First-principles data

According to r2SCAN, MgBePH (P3m1) has a unit cell volume (Z = 1) of 48.41 Å³ and a volume per atom of 12.10 Å³.
At the HSE12 level, Li2PtIn (F-43m, No. 216) shows a volume of the unit cell of 253.0 Å³ and a number of formula units Z of 4.
At the r²SCAN+rVV10 level, La2Ni2Ga (P4/mbm, No. 127) shows a unit cell volume of 207.8 Å³ and a number of atoms in the cell of 10.
According to r²SCANh, NASICON-type RbTi2(PO4)3 has a cell volume (hexagonal axes, 108 atoms) of 1410 Å³.
At the BEEF-vdW level, Ti4Cu3Hg (I4/mmm) shows a cell volume (16 atoms) of 251.4 Å³.
According to SG4, In5N2PSbAs (Cm, No. 8) has a unit cell volume (Z = 2) of 448.6 Å³.
According to r²SCAN+rVV10, cinnabar-type HgSe has a volume of the conventional unit cell (Z = 3) of 156.7 Å³ and a volume per atom of 26.11 Å³.
According to SevenNet-0 (machine-learned potential), Sr2ZrTiO6 (I4/m, No. 87) has a unit cell volume of 266.0 Å³ and a number of formula units Z of 2.